First-principles data

crystal; space group; expt.; theory; remark; result
K₂CoS₂; Ibam, No. 72; -; r²SCAN+rVV10; -; "energy above hull 0.0 meV/atom; cohesive energy 3.65 eV/atom; density 2.67 g/cm³"
ZrFeRuSn; F-43m; -; r²SCAN; -; "energy above hull 159 meV/atom; cohesive energy 5.30 eV/atom; density 9.23 g/cm³; formation energy with spin-orbit coupling -0.317 eV/atom"
Rb₃CeNp₂S₆; C2/m, No. 12; -; r²SCAN+rVV10; -; "energy above hull 0.0 meV/atom; cohesive energy 4.92 eV/atom; density 5.09 g/cm³"
K₂TlBO₃; Pmmn, No. 59; -; r²SCAN; -; "energy above hull 42 meV/atom; cohesive energy 4.50 eV/atom; density 4.63 g/cm³; formation energy with spin-orbit coupling -1.841 eV/atom"
Ag2TeSe2S; Cmc21; -; r²SCAN+rVV10; -; "energy above hull 63 meV/atom; cohesive energy 2.91 eV/atom; density 5.41 g/cm³; formation energy with spin-orbit coupling -0.013 eV/atom"
Sr₂CuGe₂O₇; P4̄2₁m, No. 113; -; r²SCAN; -; "energy above hull 49 meV/atom; cohesive energy 5.11 eV/atom; density 4.60 g/cm³"
NaRhTe₂; P3̄m1, No. 164; -; r²SCAN+rVV10; -; "energy above hull 10 meV/atom; cohesive energy 3.68 eV/atom; density 6.40 g/cm³; formation energy with spin-orbit coupling -0.676 eV/atom"
Pb2Nb2O3(SeO3)4; C2/c; Pb2Nb2O3(SeO3)4 (monoclinic): density 5.403 g/cm³ (calculated from X-ray cell); r²SCAN; -; "energy above hull 0.0 meV/atom; cohesive energy 4.68 eV/atom; density 5.30 g/cm³; formation energy with spin-orbit coupling -1.550 eV/atom"
Co₂Mn₃S₈; C2/m, No. 12; -; r²SCAN; -; "energy above hull 56 meV/atom; cohesive energy 3.97 eV/atom; density 3.90 g/cm³"
RbKAl2Cl8; R-3; -; r²SCAN+rVV10; -; "energy above hull 7 meV/atom; cohesive energy 3.73 eV/atom; density 2.23 g/cm³"
C₁₂H₁₆F₄O₄; P1̄, No. 2; -; r²SCAN+rVV10; -; "energy above hull 214 meV/atom; cohesive energy 4.60 eV/atom; density 1.68 g/cm³"
ZnNiGeO4; P4122; -; r²SCAN+U; -; "energy above hull 0.0 meV/atom; density 6.06 g/cm³"
Sr₂NbMoO₆; Fm3̄m, No. 225; -; r²SCAN+U; -; "energy above hull 21 meV/atom; density 5.76 g/cm³"
Cs₂RbMnCl₆; I4/mmm, No. 139; -; r²SCAN+U+rVV10; -; "energy above hull 33 meV/atom; density 3.23 g/cm³"
Cs₃LaDy₂Se₆; C2/m, No. 12; -; r²SCAN+rVV10; 4f levels left out; "energy above hull 8 meV/atom; density 5.59 g/cm³"
Cs₂TlMoCl₆; Fm3̄m, No. 225; -; r²SCAN+U+rVV10; -; "energy above hull 9 meV/atom; density 4.02 g/cm³; formation energy with spin-orbit coupling -1.708 eV/atom"
K₃Mg₂CdF₉; P3̄m1, No. 164; -; r²SCAN; -; "energy above hull 10 meV/atom; cohesive energy 4.27 eV/atom; density 3.58 g/cm³"
BaCeAuSe₃; Cmcm, No. 63; -; r²SCAN+rVV10; -; "energy above hull 0.0 meV/atom; cohesive energy 4.85 eV/atom; density 7.08 g/cm³; formation energy with spin-orbit coupling -1.760 eV/atom"
AgAuC₄S₄O₁₂F₁₂; C2/c, No. 15; -; r²SCAN+rVV10; -; "energy above hull 193 meV/atom; cohesive energy 4.15 eV/atom; density 3.42 g/cm³; formation energy with spin-orbit coupling -1.363 eV/atom"
K4SnS4; P42/nmc; -; r²SCAN+rVV10; -; "energy above hull 11 meV/atom; cohesive energy 3.40 eV/atom; density 2.45 g/cm³; formation energy with spin-orbit coupling -1.237 eV/atom"
GaTiF₆; P1̄, No. 2; -; r²SCAN+U; -; "energy above hull 0.0 meV/atom; density 3.84 g/cm³"
LaGdS₃; Pnma, No. 62; -; r²SCAN; -; "energy above hull 0.0 meV/atom; cohesive energy 5.81 eV/atom; density 5.48 g/cm³"
Li₃IrO₄; C2/m, No. 12; -; r²SCAN; -; "energy above hull 0.0 meV/atom; cohesive energy 4.56 eV/atom; density 6.40 g/cm³; formation energy with spin-orbit coupling -1.667 eV/atom"
Ag₂PdF₄; P2₁/c, No. 14; -; r²SCAN; -; "energy above hull 0.0 meV/atom; cohesive energy 3.20 eV/atom; density 6.60 g/cm³"
La₂AlVO₆; P2₁/c, No. 14; -; r²SCAN+U; -; "energy above hull 9 meV/atom; density 6.50 g/cm³"
Ba₂ScWO₆; C2/m, No. 12; -; r²SCAN+U; -; "energy above hull 83 meV/atom; density 6.86 g/cm³"
RbTl₂GeS₃; C2/m, No. 12; -; r²SCAN+rVV10; -; "energy above hull 16 meV/atom; cohesive energy 3.40 eV/atom; density 5.48 g/cm³; formation energy with spin-orbit coupling -0.673 eV/atom"
KNpO₂(NO₃)₃; C2/c, No. 15; -; r²SCAN+U; -; "energy above hull 0.0 meV/atom; density 3.59 g/cm³"
C24H32CuN8O4S2; P-1; -; r²SCAN+rVV10; -; "energy above hull 180 meV/atom; cohesive energy 4.69 eV/atom; density 1.57 g/cm³"
Ag₂ThBr₆; Pnnm, No. 58; -; r²SCAN+rVV10; -; "energy above hull 32 meV/atom; cohesive energy 3.66 eV/atom; density 5.62 g/cm³; formation energy with spin-orbit coupling -1.256 eV/atom"
K₃NbO(AsO₄)₂; Pnma, No. 62; -; r²SCAN; -; "energy above hull 0.0 meV/atom; cohesive energy 4.75 eV/atom; density 3.48 g/cm³"
C₁₂H₁₀N₂O₃; P1̄, No. 2; -; r²SCAN+rVV10; -; "energy above hull 357 meV/atom; cohesive energy 5.05 eV/atom; density 1.51 g/cm³"